{"formula": "SnCuO2", "sg": "Cm, monoclinic", "case": "2D form, 1 layer thick", "xc": "r2SCAN+rVV10", "cleavage energy [J/m2]": 0.5}
{"formula": "NaSrRhSi", "sg": "P4/nmm", "xc": "r2SCAN+rVV10", "density [g/cm³]": 3.61, "cohesive energy [eV/atom]": 4.06, "states at Fermi level [per eV per atom]": 0.31}